Computed values

- Al6N5As in R3, -0.5% biaxial strain in the (0001) plane: SevenNet-l3i5 (machine-learned potential) atomic volume 12.1 A^3/atom
- CuZn in No. 187: r2SCAN+rVV10 ωp,a 8.74 eV, b-axis plasma energy ħω_p 8.74 eV, ωp,c 9.48 eV, maximum directional plasma frequency ωp,max 9.48 eV
- Y2FeIn in No. 123: r²SCAN magnetic moment at the Y site -0.20 μ_B, magnetic moment at the Fe site 2.80 μ_B, magnetic moment at the In site 0.03 μ_B
- Fm-3m TaC(100) deposited on Fd-3m MgCu2(100): r2SCAN+rVV10 W_sep 2.24 J/m^2, shortest interatomic distance across the interface 1.90 angstrom, contact potential difference -0.800 eV